Computed values

compound; space group; method; Cr spin moment [μB]
chromium tetraphosphide; C2/c; DFT-LDA; 0.00